With WC, we obtain for SrPd4O8 in R-3m (remark: doubtful: the cells may be in different spin or electronic states, so their differences needn't come from the stated change) a density of states within about 0.4 eV of the Fermi level of 0.795 states/eV per atom. With DFT (r2SCAN), we obtain for Sn4Pd in Ccce, orthorhombic a density of states within about 0.4 eV of the Fermi level of 0.370 states/eV per atom. Calculations on Ir6TiHf in Fm-3m, cubic with MS-PBEl yield a density of states within about 0.4 eV of the Fermi level of 0.700 states/eV per atom and an energy of mixing from TiIr3 and HfIr3 in the Pm-3m structure of 13.75 meV/atom. Calculations on Hf3C2Sb in P6_3/mmc, hexagonal (-0.75% biaxial strain parallel to (0001)) with DFT (r2SCAN) yield a density of states within about 0.4 eV of the Fermi level of 0.312 states/eV per atom, an energy relative to the unstrained cell of 1.931 meV/atom and a mean in-plane stress, positive in tension of -2.630 GPa. Calculations on Nb6CN5 in Amm2 with hybrid DFT (HSE06) yield a density of states within about 0.4 eV of the Fermi level of 0.099 states/eV per atom. With MS2, we obtain for In2B6N5P3 in P3m1 a density of states within about 0.4 eV of the Fermi level of 0.057 states/eV per atom. With hybrid DFT (HSE06), we obtain for Hf substituting for Nb (14-fold site) in Nb4W2Mo3 in P-3m1 (1 in 16) (remark: doubtful: the average over energy may be far from the value at the Fermi level itself, and can even change the other way) a density of states within about 0.4 eV of the Fermi level of 0.523 states/eV per atom. With DFT-LDA, we obtain for Zr2TiPt4Si4 in Immm (+2.4% uniaxial strain along [010]) a density of states within about 0.4 eV of the Fermi level of 0.432 states/eV per atom.